Calculated properties

compound & space group & functional & line resistivity at 8 nm linewidth and 300 K (square cross-section) [μΩ·cm] \\
\hline
B2 C2 Y1 & P4/mbm & DFT (PBEsol) & 31.2 \\